PtPd5GeSi2 (Amm2, no. 38) was studied in DFT-r2SCAN, where its density of states within about 0.2 eV of the Fermi level equals 0.190 states/eV per atom.
Within DFT-r2SCAN, Sr3MgGe2O8 (C2/c, no. 15) is found to have a mean phonon frequency (Sr) of 129 cm-1, a mean phonon frequency (Mg) of 317 cm-1, a mean phonon frequency (Ge) of 306 cm-1 and a mean phonon frequency (O) of 415 cm-1.
W2Mn4GeSi (P4/mmm, no. 123) was studied in DFT-HSE06, where its density of states within about 0.2 eV of the Fermi level equals 0.120 states/eV per atom, its shear modulus (Hill average) equals 141.5 GPa, its Young's modulus (Hill average) equals 364.1 GPa, its elastic constant C11 equals 490.6 GPa, its elastic constant C12 equals 202.2 GPa and its elastic constant C13 equals 159.2 GPa.
Y3Pd4 (R-3, no. 148) was studied in DFT-r2SCAN, where its elastic constant (C15) equals -3.8 GPa.